First-principles data

- orthorhombic CdSiPBi [No. 24], +2.4% uniaxial strain along [010], other dimensions held: PET-OMat-S (machine-learned potential) lowest ω_opt(Γ) (< 0 if imaginary) 33.63 cm^-1
- monoclinic Ba3Ag2Sn2 [No. 12]: r²SCAN plasma frequency ω_p 2.33 eV, root mean square (RMS) electron velocity on the Fermi surface 3.54 ×10⁵ m/s, product of resistivity and mean free path 35.4 ×10⁻¹⁶ Ω m², ω_p,min 1.20 eV, maximum plasma frequency 3.17 eV, resistivity × MFP along the best axis 20.9 ×10⁻¹⁶ Ω m²
- trigonal NiPtO4 [No. 164], -3% uniaxial strain along [0001], other dimensions held: optB88-vdW (remark: doubtful: the gap is so narrow that the bands may be inverted) conduction-band effective mass 1.19 m_e
- monoclinic SrCuSbOSe2 [No. 11], La_{Sr}, in the growth that favours it most: r²SCAN with HSE06 band edges ΔH_f (E_F = E_VBM + E_g/2) 0.64 eV